DFT results

BaSr3Ag4Bi4 (P2/m)
functional: r2SCAN+rVV10
formation energy per atom: -0.7 eV per atom

CaZr₂Ir₂ (I4/mmm, tetragonal), +3% equibiaxial strain in (001)
functional: r²SCAN
lowest Γ-point phonon frequency excluding acoustic modes (imaginary reported as negative): 95.88 cm-1